Calculated properties

r²SCAN predicts that BeAlVO4 (Pnma) has a V/N of 8.7 Å^3/atom.